Calculated properties

[r2SCAN] Rb3NbO4 (Imm2): unit cell volume (Z = 2) = 379.6 Å³
[EAM (force field)] Co6FePt (P4/mmm): unit cell volume = 92.01 Å³, number of formula units Z = 1, volume per atom = 11.50 Å³
[r2SCAN+rVV10] TlAgSr2Br6 (R3): unit cell volume (hexagonal axes) = 1047 Å³, number of formula units Z = 3, volume per atom = 34.90 Å³
[HSEsol] Ag8In8Te7Se8Cl (C2): unit cell volume = 1917 Å³, number of atoms in the cell = 64
[MACE-MPA-0 (machine-learned potential)] Sn3Ge7C6 (R3m): unit cell volume (hexagonal axes, 48 atoms) = 793.3 Å³, volume per atom = 16.53 Å³
[r2SCAN] AgIn3La4 (P4/mmm): unit cell volume = 240.6 Å³, number of formula units Z = 1, volume per atom = 30.08 Å³
[PBEsol] Ag3Bi2K3 (P-6m2): unit cell volume (Z = 1) = 242.9 Å³
[HSE06] F2HfN2Th (P21): unit cell volume = 186.6 Å³, number of formula units Z = 2
[PBEsol] Al3GaN4 (P-4m2): unit cell volume = 85.60 Å³, number of formula units Z = 1, volume per atom = 10.70 Å³
[r2SCAN] Cs2O4RbRu (C2): unit cell volume = 367.5 Å³, number of formula units Z = 2
[r2SCAN] KLiMoO4·H2O (Pbca): unit cell volume (Z = 8) = 1043 Å³
[PBEsol] sulvanite Cu3NbTe4: unit cell volume = 201.4 Å³, number of formula units Z = 1
[r2SCAN] Bi2O2S (I4/mmm): unit cell volume = 177.3 Å³, number of atoms in the cell = 10
[r2SCAN] Os2PuSi2 (I4/mmm): unit cell volume (10 atoms) = 169.8 Å³, volume per atom = 16.98 Å³
[r2SCAN] BiGa2Sc5 (I4/mcm): unit cell volume (Z = 4) = 703.7 Å³, volume per atom = 21.99 Å³
[r2SCAN] La2Cu3Zn6 (P-62m): unit cell volume = 201.0 Å³, number of formula units Z = 1